formula & symmetry & functional & result \\
\hline
Ba2Cu4Sb3As & P-4m2, no. 115 & r²SCAN & ε2 at 3 eV excluding the intraband (Drude) term 15; ε2 at 5 eV excluding the intraband (Drude) term 7.4 \\
Ca4AlSi3 & Pmm2, no. 25 & r²SCAN & ε2 at 3 eV excluding the intraband (Drude) term 12; ε2 at 5 eV excluding the intraband (Drude) term 6.9 \\
NiZr2Se4 & Cm, no. 8 & r²SCAN & ε2 at 0.5 eV excluding the intraband (Drude) term 3.7; ε2 at 0.75 eV excluding the intraband (Drude) term 6.2; ε2 at 1 eV excluding the intraband (Drude) term 16; ε2 at 1.25 eV excluding the intraband (Drude) term 18; ε2 at 1.5 eV excluding the intraband (Drude) term 15; ε2 at 2 eV excluding the intraband (Drude) term 9.8 \\
UB2C & R-3m, no. 166 & r²SCAN & ε2 at 0.5 eV excluding the intraband (Drude) term 40; ε2 at 0.75 eV excluding the intraband (Drude) term 42; ε2 at 1 eV excluding the intraband (Drude) term 32; ε2 at 1.25 eV excluding the intraband (Drude) term 24; ε2 at 1.5 eV excluding the intraband (Drude) term 22; ε2 at 2 eV excluding the intraband (Drude) term 16 \\
Ta2Se & C2/m, no. 12 & r²SCAN & ε2 at 3 eV excluding the intraband (Drude) term 14; ε2 at 5 eV excluding the intraband (Drude) term 12 \\
Ti2GaC & R-3m & r²SCAN & ε2 at 3 eV excluding the intraband (Drude) term 17; ε2 at 5 eV excluding the intraband (Drude) term 11 \\
Y2Rh5B2Sb & P4/mbm, no. 127 & r²SCAN & ε2 at 3 eV excluding the intraband (Drude) term 14; ε2 at 5 eV excluding the intraband (Drude) term 11 \\
Li2PdAl & F-43m, no. 216 & r²SCAN & ε2 at 0.5 eV excluding the intraband (Drude) term 50; ε2 at 0.75 eV excluding the intraband (Drude) term 27; ε2 at 1 eV excluding the intraband (Drude) term 24; ε2 at 1.25 eV excluding the intraband (Drude) term 13; ε2 at 1.5 eV excluding the intraband (Drude) term 6.2; ε2 at 2 eV excluding the intraband (Drude) term 3.6 \\